Calculated properties

At the r2SCAN+U level, KPuVCl6 in P-31c shows a net moment per formula unit of 0.00 μB. According to r2SCAN+rVV10, Mo2La2Te5 in C2/m has a net moment per formula unit of 0.00 μB. According to hybrid DFT (HSE06), MnCdP in P4/nmm (remark: another spin order may be lower) has a net moment per formula unit of 4.10 μB. At the DFT (PBEsol) level, AgCuB2F10 in P4 (remark: another spin order may be lower) shows a net moment per formula unit of 0.93 μB. At the DFT (r2SCAN) level, LiAlGeTe4 in I-4 shows a net moment per formula unit of 0.00 μB. At the revTPSS level, Fe2Nb in Fd-3m shows a net moment per formula unit of 2.85 μB. According to r2SCAN+U, V2Ti2O7 in C2/m has a net moment per formula unit of 0.00 μB. According to DFT (r2SCAN), ZnNi2Ge3 in P-4m2 has a net moment per formula unit of 0.00 μB. At the PBE+U level, Pd2CeSi2 in I4/mmm shows a net moment per formula unit of 0.00 μB. At the DFT (r2SCAN) level, Au2OsNb4Ta2 in I4/mmm shows a net moment per formula unit of 0.00 μB. According to DFT (r2SCAN), AuCaF7 in Imma has a net moment per formula unit of 0.00 μB. According to DFT (r2SCAN), VMnCa2O6 in P21/c has a net moment per formula unit of 2.0 μB. At the DFT (r2SCAN) level, Sn3Pb2Ba8Sb3O24 in Pm-3m (remark: the magnetic order is undecided) shows a net moment per formula unit of 0.55 μB. At the DFT (r2SCAN) level, LiGe in I41/amd shows a net moment per formula unit of 0.00 μB. At the DFT (r2SCAN) level, MnRb2I6O18 in R-3 (remark: another spin order may be lower) shows a net moment per formula unit of 3.00 μB. According to r2SCAN+U+rVV10, Ba2CuCl6 in P21/c has a net moment per formula unit of 1.00 μB. According to r2SCAN+rVV10, PtRhSeBr5 in P-1 has a net moment per formula unit of 0.00 μB. According to r2SCAN+rVV10, Pb2Bi2Te5 in P-3m1 has a net moment per formula unit of 0.00 μB. According to DFT (r2SCAN), Sc4N in C2/c has a net moment per formula unit of 0.00 μB. At the r2SCAN+rVV10 level, InMgAgSe3 in C2221 shows a net moment per formula unit of 0.00 μB. According to DFT (r2SCAN), Zr2HfSb2N2 in R-3m has a net moment per formula unit of 0.00 μB. At the DFT (PBEsol) level, Cd6Mo in Fm-3m shows a net moment per formula unit of 0.13 μB. At the DFT (r2SCAN) level, elpasolite LaLiCs2Br6 shows a net moment per formula unit of 0.00 μB. According to r2SCAN+U, Fe2Ba3O8 in C2/m has a net moment per formula unit of 0.00 μB.